DFT results

| Crystal | Symmetry | Method | Remark | Result |
|---|---|---|---|---|
| CdZn2Se3 | P3m1 | DFT (LDA) | - | unit cell volume 141.7 Å³; number of formula units Z 1; volume per atom 23.62 Å³ |
| CaZrAg2Pb2 | P-62m | PET-MAD-S 1.6 (machine-learned potential) | - | unit cell volume (Z = 3) 426.2 Å³ |
| Co2Ni2As3P | Pmm2 | PET-OMat-S (machine-learned potential) | - | unit cell volume 108.8 Å³; number of formula units Z 1; volume per atom 13.60 Å³ |
| Ca3BiO6 | R-3 | SevenNet-l3i5 (machine-learned potential) | - | unit cell volume (hexagonal axes) 458.8 Å³; number of formula units Z 3 |
| BiCdSe2Cl | C2/m | r²SCAN+rVV10 | - | unit cell volume (20 atoms) 525.6 Å³ |
| CrMoCN | P3m1 | PET-OMat-S (machine-learned potential) | - | unit cell volume (Z = 1) 37.51 Å³; volume per atom 9.379 Å³ |
| ZrSi2N4 | R-3m | DFT-r2SCAN | - | unit cell volume (hexagonal axes) 236.9 Å³; number of formula units Z 3 |
| Rb4P2S6 | C2/m | DFT-r2SCAN | - | unit cell volume 789.4 Å³; number of formula units Z 2 |
| Ge2Sn5C5 | Cm | DFT-PBE | - | unit cell volume (24 atoms) 453.0 Å³; volume per atom 18.88 Å³ |
| Hf2Nb3Ni6Ir9 | R-3m | DFT-r2SCAN | - | unit cell volume (hexagonal axes, Z = 3) 846.0 Å³ |
| Ag2CdSiS4 | Pc | DFT-r2SCAN | - | unit cell volume (Z = 2) 357.1 Å³; volume per atom 22.32 Å³ |
| Cs2LiTaS4 | Fddd | DFT-HSE06 | - | unit cell volume (64 atoms) 2152 Å³; volume per atom 33.63 Å³ |
| Cd3In2GaP3Se3 | Cm | AM05 | - | unit cell volume 621.8 Å³; number of formula units Z 2; volume per atom 25.91 Å³ |
| LuBrI2 | P21/m | PET-OMat-S (machine-learned potential) | doubtful: it relaxed to a cell whose proportions differ from the given one's by over 8% | unit cell volume (8 atoms) 366.9 Å³ |
| boric oxide | P1 | r²SCAN0 | - | unit cell volume 578.4 Å³; number of formula units Z 16 |
| Al4Te4BrClI2 | P1 | MACE-MPA-0+D3(BJ) (machine-learned potential) | - | unit cell volume 406.9 Å³; number of atoms in the cell 12 |
| Mn7As3 | I4/mmm | r²SCAN+rVV10 | - | unit cell volume 289.4 Å³; number of atoms in the cell 20; volume per atom 14.47 Å³ |
| La4Au3Li | Pmm2 | DFT-PBEsol | - | unit cell volume (8 atoms) 213.9 Å³; volume per atom 26.74 Å³ |
| Ti2Sn2WMoO14 | P-1 | r²SCAN+rVV10 | - | unit cell volume 456.8 Å³; number of formula units Z 2 |
| RbMgH2F | P4/mmm | SOGGA11 | - | unit cell volume 81.84 Å³; number of formula units Z 1 |
| Zn4SSe3 | Pmm2 | DFT-PBEsol | - | unit cell volume 172.2 Å³; number of formula units Z 1 |
| Sc2Co4MgZn | Amm2 | BEEF-vdW | - | unit cell volume 223.5 Å³; number of atoms in the cell 16 |
| PdCu4In | F-43m | DFT (LDA) | - | unit cell volume 309.8 Å³; number of formula units Z 4 |
| Ag2ZnPbTe4 | I-42m | MS-PBEl | - | unit cell volume 524.1 Å³; number of atoms in the cell 16 |